Calculations on a (10-11)-oriented AlB2-type B2Ta surface with the study of adsorption in HSE06 (starting from r2SCAN's structures) yield an O adsorption energy (HSE06) of -1.241 eV.